Simulation summary

O3-RhNaO2 in R-3m, carriers: electrons, per-atom: 0.1
functional: GGA-PBEsol
superconducting temperature with 0.1 electrons per atom: 12.2 K
superconducting temperature by anisotropic theory with 0.1 electrons per atom: 12.6 K
electron-phonon coupling λ with 0.1 electrons per atom: 0.81
logarithmic mean energy of the phonons that couple with 0.1 electrons per atom: 22.3 meV